First-principles data

[r2SCAN meta-GGA] Ba2SrNb2O8 (P21): magnetic moment = 0.00 μB/formula unit
[r2SCAN meta-GGA] CuPt2Co (R-3m): net moment per formula unit = 2.51 μB
[N12] NiFe3S6 (R-3) (remark: another spin order may be lower): net magnetic moment per formula unit = 1.62 μB
[r2SCAN meta-GGA] RuGe (Pm-3m): total magnetic moment per formula unit = 0.00 μB
[r2SCAN meta-GGA] GaIr2U2 (P4/mbm) (remark: another spin order may be lower): total magnetic moment = 3.40 μB per formula unit
[r2SCAN meta-GGA] Rh2LuGe2 (I4/mmm): magnetic moment = 0.00 μB per formula unit
[r2SCAN meta-GGA] GaFe2B (P-6m2): magnetic moment = 4.2 μB/formula unit
[r2SCAN meta-GGA] Au2Y7S2 (Imm2): total spin moment = 3.09 μB per formula unit
[GGA-PBEsol] Ga2AlCo2Ir (I4mm): magnetic moment = 0.43 μB per formula unit
[r²SCAN+rVV10] GaCu3 (P63/mmc): net moment per formula unit = 0.00 μB
[r²SCAN+D4] NdLaNa2O4 (I-4m2) (remark: another spin order may be lower): total spin moment = 3.00 μB per formula unit
[r2SCAN meta-GGA] Pt9CoZr2 (P4/mmm): total magnetic moment = 0.00 μB per formula unit
[GGA-PBEsol] HgLiBO3 (P-1): total spin moment = 0.00 μB/formula unit
[r²SCANh] CuErSe2 (P3m1) (remark: 4f moments left out): magnetic moment = 0.00 μB/formula unit
[r2SCAN meta-GGA] KGd4O2N3 (R-3m) (remark: the magnetic order is undecided): total spin moment per formula unit = 28.0 μB
[GGA-PBE] AgFe3 (Pm-3m): total magnetic moment per formula unit = 8.16 μB